First-principles data

Hf5MnSb3 (P6_3/mcm) | r2SCAN | total magnetic moment: 1.69 μB per formula unit
SmZr2N3 (P63mc) | r2SCAN (remark: 4f moments left out) | net magnetic moment: 0.00 μB/formula unit
Bi4Te5S (Cm) | r2SCAN+rVV10 | total spin moment per formula unit: 0.00 μB
Sr2Ge2TeO9 (I222) | r2SCAN | total magnetic moment: 0.00 μB per formula unit